Calculated properties

Rb3Na(TeO3)2 (P-3m1)
functional: r2SCAN
m<sub>e</sub>*: 1.10 m_e